Simulation summary

GGA-PBEsol gives Ca1 F3 K1 (space group No. 221) a conventional cell volume (5 atoms) of 85.89 Å³.